## Y2Rh2Cu in Immm
r2SCAN results
shear modulus: 34.3 GPa
modulus of elasticity: 93.6 GPa
ν: 0.37
ρ: 7.71 g/cm3
K: 116 GPa
universal anisotropy index (5G_V/G$_{R}$ + K$_{V}$/K$_{R}$ − 6): 0.72

## La$_{7}$SiBi$_{2}$N$_{2}$ in No. 139
r²SCAN+rVV10 results
absorptive part of the interband relative permittivity at 3 eV: 11
absorptive part of the interband relative permittivity at 5 eV: 8.7

## H2MgO2 in Cm
PBEsol results
direction-averaged optical dielectric constant: 2.742
direction-averaged n(0): 1.656
measured: H2MgO2 (brucite, P-3m1): electronic permittivity = 2.5 (single crystal, along c, square of measured refractive index), refractive index = 1.58 (at 589 nm)

## La3IrO7 in Cmcm
r2SCAN results
magnetic moment: 0.00 μ_B/atom

## Ba3SrO4 in Cmmm, holes
HSE06 + spin-orbit coupling results
peak τ-scaled power factor σS²/τ at 300 K: 15 ×10¹⁰ W/(m K² s)
peak τ-scaled power factor σS²/τ at 600 K: 51 ×10¹⁰ W/(m K² s)
peak τ-scaled power factor σS²/τ at 900 K: 86 ×10¹⁰ W/(m K² s)

## Ni$_{2}$InGe in No. 11
r2SCAN results
CIELAB lightness L*: 78
colour parameter a*: 4
CIELAB b*: 2
C*$_{ab}$: 5

## V12FeSi3 in Pmmm, double counting: fixed, kelvin: 600
r²SCAN+DMFT at 600 K with a fixed double counting results
magnetic-ion character at the poorer band edge in DMFT, set to 0 if gapless or if a wide band determines the gap: 0.00 %

## Sr2SnO2Se2 in C2/m
r2SCAN results
single-crystal elastic constant C44: 18.0 GPa
single-crystal elastic constant C55: 36.8 GPa
single-crystal elastic constant C66: 26.1 GPa
single-crystal elastic constant C15: -6.3 GPa
single-crystal elastic constant C25: 4.9 GPa
single-crystal elastic constant C35: -4.2 GPa

## sapphire (alumina), N-Zn pair (N$_{\mathrm{O}}$–Zn$_{\mathrm{Al}}$)
HSE06 results
pairing energy (N$_{\mathrm{O}}^{2+}$ + Zn$_{\mathrm{Al}}^{0}$ → (N$_{\mathrm{O}}$-Zn$_{\mathrm{Al}}$)$^{2+}$, isolated defects minus complex): 2.15 eV
pairing energy (N$_{\mathrm{O}}^{+}$ + Zn$_{\mathrm{Al}}^{-}$ → (N$_{\mathrm{O}}$-Zn$_{\mathrm{Al}}$)$^{0}$, isolated defects minus complex): 0.96 eV
pairing energy (N$_{\mathrm{O}}^{0}$ + Zn$_{\mathrm{Al}}^{-}$ → (N$_{\mathrm{O}}$-Zn$_{\mathrm{Al}}$)$^{-}$, isolated defects minus complex): 0.19 eV
pairing energy (N$_{\mathrm{O}}^{-}$ + Zn$_{\mathrm{Al}}^{-}$ → (N$_{\mathrm{O}}$-Zn$_{\mathrm{Al}}$)$^{2-}$, isolated defects minus complex): -0.65 eV

## CsCl-type RhIn in Pm-3m
r²SCAN+rVV10 results
ΔE$_{f}$: -0.51 eV/atom

## Ta$_{3}$C$_{2}$As in No. 194
PET-OMat-S (machine-learned potential) results
softest optical mode frequency at q = 0 (negative if unstable): 57.05 1/cm

## Pu$_{2}$ONBr in No. 12
r²SCAN shifted to the HSE06 gap results
589 nm refractive index along an indicatrix axis inclined at 56° to a: 3.03
refractive index along the b axis at 589 nm: 3.35
refractive index at 589 nm at 22° to the c axis: 3.78

## Ca$_{2}$MnPt$_{3}$ in No. 166
r2SCAN results
orbital-resolved DOS at E$_{F}$ for Ca 3d (eV⁻¹ per Ca atom): 0.26
orbital-resolved DOS at E$_{F}$ for Mn 3d (eV⁻¹ per Mn atom): 0.40
orbital-resolved DOS at E$_{F}$ for Pt 5d (eV⁻¹ per Pt atom): 0.20

## NaNdO2 in I41/amd
r2SCAN results
in-plane (ab) electron effective mass: 0.47 m_0
effective electron mass in the c direction: 0.34 m_0

## La$_{2}$RhPt$_{3}$As$_{4}$ in No. 115
r2SCAN results
absorptive part of the interband relative permittivity at 3 eV: 12
absorptive part of the interband relative permittivity at 5 eV: 8.6

## C$_{17}$H$_{11}$N$_{2}$O$_{4}$Re in No. 2
r²SCAN+rVV10 results
mean Bader effective charge Q$_{B}$ of N: -1.35 e
mean Bader effective charge Q$_{B}$ of H: 0.08 e
mean Bader effective charge Q$_{B}$ of Re: 1.63 e
mean Bader effective charge Q$_{B}$ of C: 0.30 e
mean Bader effective charge Q$_{B}$ of O: -1.22 e

## Mg$_{14}$AlCrO$_{16}$ in No. 47
r²SCAN+U results
energy above the convex hull: 114 meV per atom
ρ: 3.71 g/cm3

## Be2Ge2AsP3 in C2
r2SCAN results
single-crystal elastic constant C44: 81.8 GPa
single-crystal elastic constant C55: 62.4 GPa
single-crystal elastic constant C66: 81.3 GPa
single-crystal elastic constant C15: -13.8 GPa
single-crystal elastic constant C25: 0.0 GPa
single-crystal elastic constant C35: 14.7 GPa

## Tl3VO4 in Imm2
r2SCAN results
remark: signs depend on the cell's orientation
clamped-ion electro-optic coefficient r$_{23}$: -0.64 pm/V
clamped-ion electro-optic coefficient r$_{42}$: -0.70 pm/V
clamped-ion electro-optic coefficient r$_{33}$: -0.17 pm/V
clamped-ion electro-optic coefficient r$_{13}$: 0.35 pm/V
clamped-ion electro-optic coefficient r$_{51}$: 0.38 pm/V

## Sr$_{2}$AtO$_{6}$H in No. 1
r2SCAN results
number of electrons in occupied 6p states per At atom: 1.6
astatine 6p band centre (filled states only, valence band top at zero): -4.82 eV
number of electrons in occupied 2p states per O atom: 5.0
oxygen 2p band centre (filled states only, valence band top at zero): -1.62 eV
number of electrons in occupied 1s states per H atom: 0.3
hydrogen 1s band centre (filled states only, valence band top at zero): -5.80 eV

## ZnAl$_{2}$GeO$_{6}$ in No. 146
r2SCAN results
static k value: 12.1

## GaSe$_{2}$ in No. 2
r²SCAN + spin-orbit coupling results
valence-band spin splitting: 0.00 meV
valence-band spin-splitting coefficient α: 0.00 eV Å
spin splitting of the conduction band: 0.00 meV
conduction band spin splitting parameter α$_{c}$: 0.00 eV Å

## Ca3Ni2Ga4 in C2/m
r2SCAN results
ε′(633 nm): -5.8
Im(ε) at 633 nm: 14

## Zn$_{2}$AuBO$_{4}$ in No. 121
HSE06 results
calculated direct gap E$_{g}$^dir: 1.86 eV
ρ: 7.86 g/cm3
formation energy ΔE$_{cp}$ relative to the most competing phases: 226 meV per atom

## Mg$_{2}$Au$_{9}$Zn$_{3}$ in No. 21
r2SCAN results
closest Au–Zn contact distance: 2.68 Å
shortest Au–Au bond length: 2.73 Å
closest Mg–Au contact distance: 2.79 Å

## Mg2Y3Tl in P-3m1
r²SCAN+rVV10 results
remark: doubtful: it includes the strain energy of another functional's geometry
ΔE$_{f}$: -0.29 eV/atom

## InSiTe$_{3}$ in No. 162, CB electrons
HSE06 + spin-orbit coupling results
peak τ-scaled power factor σS²/τ at 300 K: 8.0 ×10¹⁰ W/(m K² s)
peak τ-scaled power factor σS²/τ at 600 K: 26 ×10¹⁰ W/(m K² s)
peak τ-scaled power factor σS²/τ at 900 K: 45 ×10¹⁰ W/(m K² s)

## Ag2Ga2Te3S in C2
r²SCAN + spin-orbit coupling results
remark: The undoped crystal's own electrons and holes change the coefficient by 10 μV/K or more up to 10¹⁸ per cm³ at 900 K, and the second set's often at heavier doping and lower temperature too. Those values hang on the gap, and on giving electrons and holes the same relaxation time. r2SCAN usually makes a gap too narrow. HSE06 gives these bands a gap of 1.32 eV
undoped electrical conductivity over relaxation time along the best-conducting direction at 600 K: 0.00072 ×10¹⁸ per Ω m s
undoped electrical conductivity over relaxation time along the best-conducting direction at 900 K: 0.024 ×10¹⁸ per Ω m s
electrical conductivity divided by relaxation time (undoped, second-best conducting axis, 600 K): 0.00062 ×10¹⁸ per Ω m s
electrical conductivity divided by relaxation time (undoped, second-best conducting axis, 900 K): 0.020 ×10¹⁸ per Ω m s
σ/τ (no doping, third principal direction, T = 600 K): 0.00058 ×10¹⁸ per Ω m s
σ/τ (no doping, third principal direction, T = 900 K): 0.019 ×10¹⁸ per Ω m s

## AgScSeS in No. 160
r2SCAN results
electron effective mass: 0.78 m_0

## BeAs$_{2}$ in No. 15, ε$_{biax}$ = +0.8% in the (001) plane
HSE06 results
lattice parameter a: 10.74 Å
unit cell dimension b: 10.74 Å
unit-cell edge length c: 8.322 Å
ρ: 4.647 g/cm3
mean nearest-neighbor separation: 2.236 Å
shortest center-to-vertex distance in the As coordination polyhedron: 2.209 Å

## hexagonal Nb$_{2}$AlC(0001)/cubic HfN(100) stack
r²SCAN+rVV10 results
work of interfacial separation: 2.95 J/m²
shortest interatomic distance across the interface: 2.71 Å
contact potential: 2.57 eV

## SrCaO2 in P4/mmm, electrons
HSE06 + spin-orbit coupling results
thermopower at 900 K for a doping level of 1e+18 cm⁻³: -664 uV/K
thermopower at 900 K for a doping level of 1e+19 cm⁻³: -466 uV/K
thermopower at 900 K for a doping level of 1e+20 cm⁻³: -272 uV/K
thermopower at 900 K for a doping level of 1e+21 cm⁻³: -105 uV/K